Simulation summary

MgZnSi2P4 (I-4, tetragonal)
functional: DFT (r2SCAN)
rms displacement at 298 K (Mg, c): 0.108 Å
rms displacement at 298 K (Mg, perpendicular to c): 0.097 Å
rms displacement at 298 K (Zn, c): 0.101 Å
rms displacement at 298 K (Zn, perpendicular to c): 0.097 Å
rms displacement at 298 K (Si, c): 0.078 Å
rms displacement at 298 K (Si, perpendicular to c): 0.080 Å

Li2AlO(BO3) (P21/c)
functional: DFT (r2SCAN)
rms displacement at 298 K (B, a): 0.084 Å
rms displacement at 298 K (B, b): 0.078 Å
rms displacement at 298 K (B, c): 0.081 Å
rms displacement at 298 K (O, a): 0.101 Å
rms displacement at 298 K (O, b): 0.086 Å
rms displacement at 298 K (O, c): 0.095 Å

Ba2CaF8 (Cm, monoclinic)
functional: DFT (r2SCAN)
rms displacement at 298 K (F, a): 0.131 Å
rms displacement at 298 K (F, b): 0.133 Å
rms displacement at 298 K (F, c): 0.136 Å

arsenopyrite-type FeAsSe
functional: DFT (r2SCAN)
rms displacement at 298 K (Se, a): 0.058 Å
rms displacement at 298 K (Se, b): 0.056 Å
rms displacement at 298 K (Se, c): 0.056 Å

AgAlGeSe4 (I-4, tetragonal)
functional: r2SCAN+rVV10
rms displacement at 298 K (Se, c): 0.116 Å
rms displacement at 298 K (Se, perpendicular to c): 0.113 Å

Sr2CuO2Cl2 (strontium copper oxychloride) (I4/mmm, tetragonal)
functional: DFT (r2SCAN)
rms displacement at 298 K (Sr, c): 0.096 Å
rms displacement at 298 K (Sr, perpendicular to c): 0.080 Å
rms displacement at 298 K (Cu, c): 0.092 Å
rms displacement at 298 K (Cu, perpendicular to c): 0.064 Å
rms displacement at 298 K (O, c): 0.108 Å
rms displacement at 298 K (O, perpendicular to c): 0.078 Å

Ba7Ag(BO3)6 (P-1, triclinic)
functional: DFT (r2SCAN)
rms displacement at 298 K (Ag, a): 0.081 Å
rms displacement at 298 K (Ag, b): 0.081 Å
rms displacement at 298 K (Ag, c): 0.093 Å
rms displacement at 298 K (Ba, a): 0.108 Å
rms displacement at 298 K (Ba, b): 0.109 Å
rms displacement at 298 K (Ba, c): 0.109 Å

SrMg2Sb2 (P-3m1, trigonal)
functional: r2SCAN+rVV10
rms displacement at 298 K (Sr, c): 0.104 Å
rms displacement at 298 K (Sr, perpendicular to c): 0.106 Å
rms displacement at 298 K (Mg, c): 0.109 Å
rms displacement at 298 K (Mg, perpendicular to c): 0.109 Å
rms displacement at 298 K (Sb, c): 0.096 Å
rms displacement at 298 K (Sb, perpendicular to c): 0.094 Å